Simulation summary

## SnGe₁₂Si₃ (P3m1)
PET-MAD-S 1.6 (machine-learned potential) results
frequency of the lowest Γ-point optical mode (negative values denote imaginary frequencies): 29.39 cm^-1

## europium aluminium borate (C2)
DFT-r2SCAN results
me*[100]: 16 mₑ
b-axis electron effective mass: 37 mₑ